Q: What does HSE06 give for trigonal LaGaTeO₆ (P312) (temperature: 300)?
A: The κL along the highest-κL direction (BTE, HSE06, 300 K) is 7.70 W/m-K, the Tr(κL)/3 of the isotope-pure crystal at room temperature from the phonon Boltzmann equation with HSE06 is 7.36 W/m-K, the relative contribution of four-phonon processes to the scattering of heat-carrying modes at room temperature, from the Boltzmann transport equation with HSE06 is 4.1 %, the phonon mean-free-path at a normalised accumulated thermal conductivity of 0.5 at room temperature (Peierls–Boltzmann equation, HSE06) is 33.3 nm, the a-axis lattice thermal conductivity at room temperature (BTE, HSE06) is 7.70 W/m-K and the lattice contribution to the thermal conductivity along b at room temperature (Boltzmann transport, HSE06 hybrid functional) is 7.70 W/m-K.

Task: estimate the r2SCAN+U result for orthorhombic Bi₂MnRuO₈ (Cmmm).
Answer: net magnetic moment μ 0.0 μ_B/atom

Q: What does r2SCAN give for rhombohedral Ca₄Ag₂AuIn (R3̄m)?
A: The worst-axis ρ0λ is 25.4 ×10⁻¹⁶ Ω m².

Q: What does r2SCAN+rVV10 give for monoclinic TaVTe₃ (C2/m)?
A: The G is 19.0 GPa, the tensile modulus is 48.0 GPa, the ν is 0.26, the mass density is 7.92 g cm⁻³, the bulk modulus −V(∂P/∂V) is 29.4 GPa and the elastic anisotropy (universal index) is 9.4.

Task: estimate the r2SCAN shifted to the HSE06 gap result for PbMgF4 (Cmc21).
Answer: index of refraction for a-polarized light (589 nm) 1.68, index of refraction for b-polarized light (589 nm) 1.66 and real part of the refractive index for E ∥ c at 589 nm 1.69

Task: estimate the HSE06 result for the point defect Vac_Si in wadsleyite (Mg₂SiO₄) (remark: further charges may be stable).
Answer: (-3/-4) thermodynamic transition level above the valence band edge 3.26 eV and (-3/-4) thermodynamic transition level below the conduction band edge 3.37 eV

Task: estimate the r2SCAN result for tetragonal MgTi₂W (P4/mmm).
Answer: Fermi-level density of states 0.88 per eV per atom

Q: What does HSE06 give for monoclinic Al₂AmBr₈ (P2/c)?
A: The theoretical minimum vertical gap between the valence and conduction bands is 2.63 eV and the bandgap calculated with spin–orbit coupling (SOC) is 1.98 eV.

Q: What does r2SCAN and r2SCAN+rVV10 give for cubic Mg₃HgTe₄ (P4̄3m) (remark: signs depend on the cell's orientation)?
A: The EO coefficient r41 is -6.38 pm/V.

Task: estimate the r2SCAN+rVV10 result for the (10-10) surface of RaTaS3 (P63/mmc).
Answer: specific surface energy 0.5 J/m²

Task: estimate the r2SCAN result for Eu3Hf3Sb4 (C2/m).
Answer: formation energy per atom -0.9 eV atom⁻¹

Q: What does r2SCAN give for Ti5Te (Cmmm)?
A: The worst-axis ρ0λ is 39.0 ×10⁻¹⁶ Ω m².